Within PBEsol+SOC, CrPt3 in I4/mmm (spins up-up-down-down) is found to have a mean density of states in a window of roughly ±0.4 eV centred on EF of 1.070 states/eV per atom, a maximum atom-resolved spin moment of 2.268 μ_B, a largest orbital moment magnitude on any atom of 0.112 μ_B and an energy relative to the ferromagnetically initialized state of -42.04 meV per Cr atom. When CrPt3 (Pm-3m) is measured, the ordered moment is 2.22 μB (for Cr, 300 K, ordered alloy).
Within r2SCAN+rVV10 with HSE06 band edges, a TlSbTe₂(0001)/hexagonal ZnS(0001)A [4H polytype] junction is found to have a valence-band edge of TlSbTe₂ above that of ZnS of 2.54 eV.
Li₂Al₂Si₄O₁₁(OH)₂·H₂O in #1 was studied in DFT (r2SCAN), where its conduction-band effective mass at 10° from [111] equals 0.52 mₑ, its conduction-band effective mass at 12° from [1−11] equals 0.54 mₑ and its conduction-band effective mass at 23° from [10−1] equals 0.55 mₑ.
MoSb₂O₆ in #2 was studied in DFT (r2SCAN), where its second-order elastic constant C45 equals 2.1 GPa, its second-order elastic constant C46 equals -2.4 GPa and its second-order elastic constant C56 equals -1.8 GPa.